First-principles data

Crystal; Symmetry; Case; Theory; Remark; Result
CdHgO2; C2/m; mercury interstitial; r2SCAN with HSE06 band edges; "further charges may be stable; The perfect crystal gains by a distortion that a defect or a carrier set off in another calculation, so it is probably unstable at 0 K, and these numbers are for the undistorted form"; "no. of unpaired electrons for defect charge +2 0.00; no. of unpaired electrons for defect charge +1 1; no. of unpaired electrons for defect charge 0 0.00"
thorium nitride iodide; P4/nmm; nitrogen monovacancy; r2SCAN+rVV10 with HSE06 band edges; further charges may be stable; emission FWHM at room temperature for hole capture in charge state +1 0.40 eV
CaSr2P2; Cmc2_1; -; r2SCAN+rVV10; -; r2SCAN Boltzmann-transport lattice thermal conductivity κ_l along the best-conducting direction at room temperature 2.34 W/(m·K)
BaHf(BO3)2; R-3c; -; r²SCAN; -; "mean α_L (1000 K) 6.2 ×10⁻⁶ K⁻¹; mean α_L (1300 K) 6.3 ×10⁻⁶ K⁻¹"
MgCu2Sr2O2Se2; I4/mmm; -; r²SCAN; -; "lowest optical phonon frequency at Γ (imaginary shown as negative) 36.34 cm^-1; average ε_∞ 5.974; zero-frequency electronic refractive index (directional average) 2.444"
LiMoO6As; P2_1; -; HSE; -; calculated band-gap energy 4.05 eV
GaMn3Hf2; P6_3/mmc; -; r²SCAN; -; DOS(E_F) 0.74 per eV per atom
WAl2Sr3O9; P-3m1; -; GW (G₀W₀@r2SCAN); -; "calculated direct gap E_g^dir 4.44 eV; quasiparticle renormalization factor Z at the VBM 0.78; quasi-particle pole strength at the conduction band bottom 0.80; calculated electronic band gap E_g with SOC included 4.21 eV; calculated E_g^dir (with SOC) 4.33 eV"
GaAgRhCa2; Imm2; same cell size and shape as Ca2RhCuGa; HSE; -; calculated band-gap energy 0.00 eV
Ir2DySi2; P4/nmm; -; r²SCAN; -; "partial DOS of Dy 5d states at E_F per eV and Dy atom 0.62; partial DOS of Ir 5d states at E_F per eV and Ir atom 0.35; partial DOS of Si 3p states at E_F per eV and Si atom 0.30"
BZO; R-3c; nitrogen substituting for oxygen, in the growth limit that most favours this defect; r2SCAN with HSE06 band edges; further charges may be stable; "energy of formation for net charge +3 with the electron chemical potential at the VBM -2.34 eV; energy of formation for net charge 0 with the electron chemical potential at the VBM 1.89 eV; energy of formation for net charge -1 with the electron chemical potential at the VBM 3.82 eV"
η-Ni3Ti(10-11) surface; -; top layer 2 Ni, then Ni3Ti; r²SCAN; -; WF 4.69 eV
Ga3In2N3As2(010) surface; Cm; 7.2 Å slab; HISS; doubtful: it includes the strain energy of another functional's geometry; specific surface energy 0.63 J m⁻²
OsBr5Cl; P-1; -; r2SCAN+rVV10; -; "electric field gradient V_zz at Cl 15.7 ×10²¹ V/m²; Cl-site field-gradient asymmetry parameter 0.49; absolute value of eQV_zz/h at the chlorine nucleus 31.0 MHz; frequency of the uppermost Cl NQR line 16.1 MHz"
3C-silicon carbide; F-43m; -; r²SCAN; -; "averaged Si self-IFC 421 N/m; averaged C self-IFC 406 N/m"
SnNb2O6; R3m; -; r²SCAN; -; D_calc 5.32 g/cc